Calculations on Ca₄SnAs₄ (P-43n) with DFT (r2SCAN) yield a volume of the unit cell (72 atoms) of 1956 Å³ and a volume per atom of 27.17 Å³.
Calculations on RbCdIrI₄Cl₂ (C2) with BEEF-vdW yield a volume of the unit cell (Z = 2) of 710.3 Å³.
Calculations on LiAlS2 (P-4m2) with PET-MAD-S 1.6+D3(BJ) (machine-learned potential) yield a volume of the unit cell of 76.89 Å³ and a number of atoms in the cell of 4.
Calculations on In₄AlP₅ (I-4) with DFT-PBEsol yield a volume of the unit cell of 485.3 Å³, a number of atoms in the cell of 20 and a volume per atom of 24.27 Å³.
Calculations on LuV₄Cu₃O₁₂ (Im-3) with DFT (r2SCAN) yield a volume of the unit cell (Z = 2) of 385.1 Å³.
Calculations on Ba₂CeSnO₆ (Fm-3m) with DFT (r2SCAN) yield a volume of the unit cell of 630.2 Å³ and a number of formula units Z of 4.
Calculations on RhAl₂ (P4/mmm) with MACE-MPA-0 (machine-learned potential) yield a volume of the unit cell of 50.55 Å³ and a number of atoms in the cell of 3.
Calculations on MgPdAu6 (I4/mmm) with DFT (r2SCAN) yield a volume of the unit cell of 272.6 Å³ and a number of formula units Z of 2.
Calculations on Cd₂Sn₃O₈ (C2/m) with DFT-PBE yield a volume of the unit cell of 371.7 Å³ and a number of formula units Z of 2.
Calculations on HfTiFe₄ (F-43m) with DFT (r2SCAN) yield a volume of the unit cell of 333.4 Å³, a number of formula units Z of 4 and a volume per atom of 13.89 Å³.
Calculations on Ca₂Au₂Cu₃ (C2/m) with BEEF-vdW yield a volume of the unit cell (14 atoms) of 282.2 Å³.
Calculations on BeHg3S4 (P-43m) with TM yield a volume of the unit cell of 178.4 Å³, a number of formula units Z of 1 and a volume per atom of 22.30 Å³.
With r²SCAN+rVV10, we obtain for BiSbPoS₂ (P2₁/c) a volume of the unit cell of 585.6 Å³ and a number of formula units Z of 4.
With MACE-MPA-0+D3(BJ) (machine-learned potential), we obtain for 3R-WS₂ (R3m) a volume of the unit cell (hexagonal axes, Z = 3) of 159.1 Å³.
With WC, we obtain for fluorite-type PtSn₂ (Fm-3m) a volume of the unit cell (Z = 4) of 269.3 Å³.
With DFT (LDA), we obtain for RbTlO₂ (R-3m) a volume of the unit cell (hexagonal axes, Z = 3) of 190.9 Å³.
With PET-OMat-S (machine-learned potential), we obtain for Mn2PtAl3 (P4/mmm) a volume of the unit cell of 79.36 Å³ and a number of formula units Z of 1.
Calculations on MgO (P3m1) with SevenNet-0 (machine-learned potential) yield a volume of the unit cell (10 atoms) of 123.0 Å³.
Calculations on Pd₂S₃ (Pmmn) with vdW-DF-cx yield a volume of the unit cell (Z = 2) of 209.4 Å³ and a volume per atom of 20.94 Å³.
Calculations on W₄S₂Te₃Se₃ (Pm) with rVV10 yield a volume of the unit cell (12 atoms) of 270.2 Å³.
Calculations on VS₂ (P-3m1) with DFT (LDA) yield a volume of the unit cell of 46.29 Å³ and a number of atoms in the cell of 3.
Calculations on CaCu2Ge2 (I4/mmm) with DFT-PBEsol yield a volume of the unit cell (10 atoms) of 169.1 Å³.
Calculations on BaLaSc₂O₅ (P4/mmm) with DFT-PBE yield a volume of the unit cell (Z = 1) of 135.1 Å³.
With DFT-PBEsol, we obtain for Ga₂AlP₂As (Imm2) a volume of the unit cell of 252.2 Å³ and a number of atoms in the cell of 12.
With r²SCAN+rVV10, we obtain for CuGeI3 (P-3m1) a volume of the unit cell (10 atoms) of 316.8 Å³.
Calculations on W (Im-3m) with DFT (r2SCAN) yield a volume of the unit cell (2 atoms) of 31.82 Å³.
Calculations on Sc₂RhGa (Fm-3m) with DFT (r2SCAN) yield a volume of the unit cell of 282.6 Å³ and a number of formula units Z of 4.
With DFT (r2SCAN), we obtain for Y2ZrCu6 (P6/mmm) a volume of the unit cell (9 atoms) of 153.9 Å³.
Calculations on Mn₃Fe₃Pt₂Ni₄ (P2/m) with DFT-PBEsol yield a volume of the unit cell (Z = 1) of 146.1 Å³.
With DFT (r2SCAN), we obtain for Fe8Si (I4/mmm) a volume of the unit cell of 211.1 Å³ and a number of atoms in the cell of 18.
With r²SCAN+rVV10, we obtain for Sr₂GaNbO₆ (I4/m) a volume of the unit cell (20 atoms) of 243.2 Å³ and a volume per atom of 12.16 Å³.
With PET-OMAD-S (machine-learned potential), we obtain for CuY₃S₃TeSe (P-6) a volume of the unit cell of 309.0 Å³ and a number of formula units Z of 1.